LaPtAuIn (R3m) by GGA-PBEsol → product of resistivity and electron mean free path, averaged over directions 12.84 10⁻¹⁶ Ω m², resistivity–mean free path product in the basal plane 10.87 10⁻¹⁶ Ω m², ρλ along the c-axis 20.18 10⁻¹⁶ Ω m², νH 0.355, longitudinal sound speed in the polycrystalline material 3.269 km s⁻¹, transverse sound velocity vt of the polycrystalline aggregate 1.552 km s⁻¹